CaWO4 (calcium tungstate) (P21/c) by r2SCAN meta-GGA → calculated band gap E_g 1.70 eV